At the HSE06 level, C<sub>5</sub>H<sub>5</sub>N<sub>2</sub>NaO<sub>4</sub> [P-1] shows a calculated least direct gap of 3.09 eV and a calculated band gap with spin-orbit coupling of 2.58 eV.